Simulation summary

Pd5HoGe3 (Amm2, orthorhombic); a learned potential, quasi-harmonic to first order, at constant pressure, on a structure that the potential relaxed and DFT didn't; constant-pressure heat capacity at room temperature from a machine-learning potential: 221.4 J/(mol K)
rock-salt ScP (Fm-3m, no. 225); DFT-PBEsol; directionally averaged linear coefficient of thermal expansion (CTE) at room temperature: 9.228 ppm/K; Grüneisen coefficient at a temperature of 300 K: 1.431; heat capacity at constant pressure (300 K): 44.68 J/(mol K); S(298.15 K): 46.38 J/(mol K)
AuInO2 (P63/mmc); DFT-PBEsol; S(298.15 K): 108.68 J/(mol K)
B2 CoAl, at 12 GPa; DFT-PBE; directionally averaged linear coefficient of thermal expansion (CTE) at room temperature: 7.432 ppm/K; Grüneisen coefficient at a temperature of 300 K: 1.588; heat capacity at constant pressure (300 K): 42.92 J/(mol K); S(298.15 K): 39.68 J/(mol K); vs lab value: CoAl (cubic, Pm-3m) at ambient pressure: standard entropy = 54.4 J/(mol K) (298 K)